{"compound": "CaF₂", "space_group": "#225", "system": "input symmetry Immm", "method": "DFT-PBEsol", "formation energy [eV/atom]": -3.97, "experiment": "formation enthalpy -290.3 kcal/mol"}